First-principles data

r2SCAN+rVV10 run on Pb15VS48 (lead vanadium sulfide) (P1, no. 1) finished: unit-cell volume (Z = 1) = 1656 Å³
rev-vdW-DF2 run on Cr2PtSe2Te4 (P3m1, no. 156) finished: unit-cell volume = 213.9 Å³, number of formula units Z = 1
r2SCAN+rVV10 run on Ag2SnTe2S (Cmc2_1, no. 36) finished: unit-cell volume = 711.4 Å³, number of formula units Z = 4
DFT-r2SCAN run on intermetallic LaNiIn2 (Cmcm, no. 63) finished: unit-cell volume = 363.7 Å³, number of atoms in the cell = 16, volume per atom = 22.73 Å³
DFT-r2SCAN run on PbBiAsO5 (P-1) finished: unit-cell volume (Z = 2) = 258.4 Å³
DFT-PBEsol run on CdSnGeZnS4 (Pm, no. 6) finished: unit-cell volume = 178.7 Å³, number of formula units Z = 1
PET-OMat-S (machine-learned potential) run on Na2Mn2AsSb (P4mm, no. 99) (remark: doubtful: it relaxed to a cell whose proportions differ from the given one's by over 8%) finished: unit-cell volume (6 atoms) = 121.6 Å³
DFT-r2SCAN run on intermetallic CaMg5ZnCu (C2/c, no. 15) finished: unit-cell volume = 706.1 Å³, number of formula units Z = 4
PET-OMat-S (machine-learned potential) run on W2MoSi6 (tungsten molybdenum silicide) (C2/m, no. 12) finished: unit-cell volume = 245.6 Å³, number of formula units Z = 2
revPBE run on low cristobalite (SiO2) finished: unit-cell volume (Z = 4) = 189.3 Å³
DFT-r2SCAN run on In2GaAs3 (Imm2) finished: unit-cell volume = 317.5 Å³, number of formula units Z = 2
DFT-r2SCAN run on intermetallic Nb5WSn2 (P-4m2, no. 115) finished: unit-cell volume = 146.0 Å³, number of formula units Z = 1
DFT-PBEsol run on InAlS2 (indium aluminum sulfide) (Pnma, no. 62) finished: unit-cell volume = 367.8 Å³, number of atoms in the cell = 16
DFT-PBEsol run on Pb2ZnN2 (I4/mmm) finished: unit-cell volume (10 atoms) = 178.5 Å³
rigid-ion Morse (force field) run on MgZnSi2O6 (R3, no. 146) finished: unit-cell volume (hexagonal axes) = 274.9 Å³, number of formula units Z = 3
DFT-PBEsol run on intermetallic HfTaNbCu (F-43m, no. 216) finished: unit-cell volume (Z = 4) = 269.6 Å³, volume per atom = 16.85 Å³
DFT-PBEsol run on Li2Pd2H (lithium palladium hydride) (Cmce, no. 64) finished: unit-cell volume = 220.6 Å³, number of formula units Z = 4
HSEsol run on Cs2LiBiBr6 (Fm-3m) finished: unit-cell volume = 1360 Å³, number of formula units Z = 4, volume per atom = 33.99 Å³
DFT-PBEsol run on V3Sb4 (vanadium antimonide) (C2/m, no. 12) finished: unit-cell volume = 276.8 Å³, number of atoms in the cell = 14
DFT-r2SCAN run on ScZnGaO4 (scandium zinc gallium oxide) (R3m, no. 160) finished: unit-cell volume (hexagonal axes, Z = 3) = 238.4 Å³, volume per atom = 11.35 Å³
DFT-r2SCAN run on Mn2Co2Ni2SnGe (Pmmm, no. 47) finished: unit-cell volume = 101.7 Å³, number of atoms in the cell = 8, volume per atom = 12.71 Å³
PET-MAD-S 1.6 (machine-learned potential) run on intermetallic Hf2W (Cmmm, no. 65) finished: unit-cell volume = 236.2 Å³, number of atoms in the cell = 12
DFT-PBEsol run on In6GaAlSb8 (indium gallium aluminum antimonide) (R3m, no. 160) finished: unit-cell volume (hexagonal axes) = 1592 Å³, number of formula units Z = 3
DFT-PBEsol run on intermetallic MgZnGa (I4mm, no. 107) finished: unit-cell volume = 105.7 Å³, number of formula units Z = 2
SevenNet-0 (machine-learned potential) run on Zr3SiO8 (Pmm2, no. 25) finished: unit-cell volume = 137.8 Å³, number of atoms in the cell = 12
r2SCAN+U run on ilmenite NiTiO3 (R-3, no. 148) finished: unit-cell volume (hexagonal axes) = 303.9 Å³, number of formula units Z = 6
GAM run on RuCd2 (I4/mcm) finished: unit-cell volume = 243.6 Å³, number of formula units Z = 4, volume per atom = 20.30 Å³
DFT-r2SCAN run on BaSeF (Cmce, no. 64) finished: unit-cell volume (Z = 8) = 615.4 Å³
DFT-PBEsol run on NaLiTa2O6 (R32) finished: unit-cell volume (hexagonal axes) = 338.6 Å³, number of formula units Z = 3
r2SCAN+D3(BJ) run on Zn3Sb6SeS2 (Cm) finished: unit-cell volume (24 atoms) = 666.5 Å³
optB88-vdW run on YSbSe (I4/mmm, no. 139) finished: unit-cell volume = 312.3 Å³, number of atoms in the cell = 12
HISS run on SrRu2O6 (strontium ruthenium oxide) (P-31m, no. 162) finished: unit-cell volume (9 atoms) = 119.8 Å³, volume per atom = 13.31 Å³